DFT results

At the r2SCAN+U+rVV10 level, NaTi₂Br₃Cl₆ (space group P6₃/m) (no spin) shows a volume per atom of 25.9 Å³ per atom.
At the r2SCAN+U level, Sr₂NpHfO₆ (space group C2/m) shows a volume per atom of 14.9 Å³ per atom.
At the HSE06+D3(BJ) level, C4H6Se (space group C2/c) shows a volume per atom of 11.1 Å³ per atom.
According to HSE06, Ti₃Po₂O₁₀ (space group P4̄m2) has a volume per atom of 11.5 Å³ per atom.